The 119Sn Mössbauer spectrum of Ni2Fe3Sn(PO4)6 (space group R3) was studied in DFT (r2SCAN), where its isomer shift against CaSnO3 or SnO2 (Sn) equals -0.24 mm/s, its quadrupole splitting (Sn) equals -0.07 mm/s, its field gradient Vzz (Sn) equals 0.83 ×10²¹ V/m² and its field gradient's asymmetry (Sn) equals 0.00.
Within PET-OMAD-S (machine-learned potential), Mg7In (space group Fm-3m) is found to have a bulk modulus of 40 GPa.